PET-OMAD-S (machine-learned potential) gives 4H-carborundum (SiC) (P6$_{3}$mc) (under an applied pressure of 7.5 GPa) an entropy at 298.15 K of 16.836 J/(mol K). Experimentally, SiC (phase not stated) at ambient pressure has a standard entropy of 3.97 cal/(mol K) (298 K).